Calculated properties

With r2SCAN+U, we obtain for monoclinic CrZrO4 (chromium zirconium oxide) (space group C2/c, #15) a magnetic moment of 0.00 μB/formula unit.

Calculations on Ba2ScAsO6 (space group Fm-3m) with PBEsol yield a magnetic moment per formula unit of 0.00 μB.

With r²SCAN, we obtain for monoclinic YSc5N5 (yttrium scandium nitride) (space group Cm, #8) a magnetic moment of 0.00 μB/formula unit.

Calculations on tetragonal Ru-Co-Ni compound Ru5Co4Ni (space group P4/mmm, #123) with RPBE (remark: another spin order may be lower) yield a net moment of 6.86 μB/formula unit.

Calculations on tetragonal calcium ferrite (space group I4_1/amd, #141) with r2SCAN+U yield a net magnetic moment of 0.00 μB per formula unit.

Calculations on orthorhombic CuPbGe2O6 (space group Pbca, #61) with r2SCAN+U (remark: the magnetic order is undecided) yield a magnetic moment per formula unit of 0.00 μB.

With r²SCAN, we obtain for tetragonal lithium gallate (space group I4_1/amd, #141) a total spin moment of 0.00 μB/formula unit.

Calculations on cubic Cs2FeCl6 (cesium iron chloride) (space group Fm-3m, #225) with r2SCAN+U+rVV10 yield a total magnetic moment of 4.00 μB/formula unit.

With HSE06, we obtain for MoPt2S6 (space group C2/m) (remark: another spin order may be lower) a total moment μ_tot of 2.00 μB per formula unit.

Calculations on Mn2Hg2STe3 (space group R3m) with LDA (remark: another spin order may be lower) yield a magnetic moment of 9.68 μB per formula unit.

Calculations on orthorhombic Sn2AgSbSe4 (space group Cmmm, #65) with HSEsol yield a magnetic moment of 0.00 μB per formula unit.

With r²SCAN, we obtain for Ti3O (space group Cmmm) a total spin moment of 0.00 μB/formula unit.

Calculations on trigonal VPtTe4 (vanadium platinum telluride) (space group P-3m1, #164) with PBEsol (remark: another spin order may be lower) yield a total magnetic moment of 1.56 μB per formula unit.

With r²SCAN, we obtain for Heusler MnNi2Ge (space group Fm-3m) a net moment per formula unit of 4.34 μB.

With r²SCAN, we obtain for tetragonal Ni4CdAs2 (nickel cadmium arsenide) (space group P4_2/mnm, #136) a magnetic moment of 0.00 μB per formula unit.

Calculations on rhombohedral tungsten disulfide (space group R3m, #160) with HSE06+D3 yield a total spin moment per formula unit of 0.00 μB.

Calculations on cubic MnCoS (manganese cobalt sulfide) (space group F-43m, #216) with LDA (remark: another spin order may be lower) yield a magnetic moment of 4.00 μB/formula unit.

With PBE, we obtain for niobium iron antimonide half-Heusler a total magnetic moment per formula unit of 0.00 μB.

With r²SCAN, we obtain for MgHgSn (space group P4mm) a total spin moment of 0.00 μB per formula unit.

With r2SCAN+rVV10, we obtain for orthorhombic Na-Ag-Bi compound Na2AgBi (space group Cmcm, #63) a magnetic moment per formula unit of 0.00 μB.

Calculations on cubic Mg3NF3 (space group Pm-3m, #221) with HSE06 yield a total spin moment of 0.00 μB per formula unit.

With r²SCAN, we obtain for triclinic Mg2Zr5O12 (magnesium zirconium oxide) (space group P1, #1) a total spin moment of 0.00 μB per formula unit.

With r²SCAN, we obtain for Rb2LiNbO4 (space group P21) a total magnetic moment per formula unit of 0.00 μB.

With r²SCAN, we obtain for CaAlTeBr3 (space group P3m1) a total magnetic moment per formula unit of 0.00 μB.

With r²SCAN, we obtain for monoclinic Ti5TaC5 (titanium tantalum carbide) (space group C2/m, #12) a total spin moment of 0.00 μB per formula unit.

Calculations on monoclinic Cu2ScTe3 (copper scandium telluride) (space group C2/m, #12) with r2SCAN+rVV10 yield a magnetic moment of 0.00 μB per formula unit.

Calculations on orthorhombic CrAg3S4 (chromium silver sulfide) (space group Fmm2, #42) with PBEsol (remark: another spin order may be lower) yield a total magnetic moment of 1.00 μB per formula unit.

With HSE06, we obtain for tetragonal Ta3MoO8 (tantalum molybdenum oxide) (space group I4/mmm, #139) (remark: another spin order may be lower) a magnetic moment per formula unit of 5.00 μB.

With r²SCAN, we obtain for ZrCoGe (space group Pnma) a total spin moment of 0.00 μB/formula unit.

With r2SCAN+U, we obtain for cubic RbHgFeF6 (rubidium mercury iron fluoride) (space group F-43m, #216) a total moment μ_tot of 0.00 μB per formula unit.

Calculations on rhombohedral RbAcS2 (rubidium actinium sulfide) (space group R-3m, #166) with r²SCAN yield a magnetic moment of 0.00 μB per formula unit.

With AM05, we obtain for trigonal Fe-Co-Ni compound FeCo4Ni (space group P3m1, #156) (remark: another spin order may be lower) a net moment per formula unit of 9.56 μB.